| formula | symmetry | method | result |
|---|---|---|---|
| hafnium tantalum bismuth phosphide (Hf₃TaBi₂P₂) | P3m1 | GGA-PBEsol | unit cell volume (Z = 1) 162.2 Å³; volume per atom 20.28 Å³ |
| Mg3ZnSTeSe2 | Amm2 | GGA-PBEsol | unit cell volume 413.2 Å³; number of formula units Z 2 |
| W₄S₂Te₃Se₃ | Pm | LDA | unit cell volume 248.1 Å³; number of atoms in the cell 12 |
| ZrNbFeCo3 | R3m | GGA-PBEsol | unit cell volume (hexagonal axes) 230.6 Å³; number of formula units Z 3 |
| AlSi₄C₄N | P3m1 | r²SCAN | unit cell volume (10 atoms) 103.6 Å³; volume per atom 10.36 Å³ |
| cotunnite-type PbBr₂ | Pnma | r2SCAN+rVV10 | unit cell volume (12 atoms) 362.4 Å³ |
| Ru4GeSi3 | R3 | LDA | unit cell volume (hexagonal axes, 24 atoms) 311.2 Å³ |
| Li₅PSe | P4/mmm | vdW-DF3-opt2 | unit cell volume 105.1 Å³; number of formula units Z 1 |
| cadmium tin arsenide (CdSnAs₂) | P4̄m2 | r²SCAN | unit cell volume 113.5 Å³; number of atoms in the cell 4; volume per atom 28.36 Å³ |
| CaMn4Ge6 | I-42m | GGA-PBEsol | unit cell volume 348.3 Å³; number of formula units Z 2 |
| La-Al compound La₃Al₄ | Immm | r²SCAN | unit cell volume 394.7 Å³; number of atoms in the cell 14 |
| In₅PSb₄ | I4̄ | r²SCAN | unit cell volume 661.1 Å³; number of formula units Z 2 |
| vacancy-ordered double perovskite Cs2SnCl6 | Fm-3m | BLYP | unit cell volume (Z = 4) 1340 Å³ |
| HfCa₂OS₃ | Immm | AM05 | unit cell volume (14 atoms) 287.7 Å³ |
| Sr₄SeSI₄ | C2/m | rev-vdW-DF2 | unit cell volume 752.6 Å³; number of formula units Z 2 |
| Na2Bi2S3Te | Cm | LDA | unit cell volume 396.4 Å³; number of formula units Z 2 |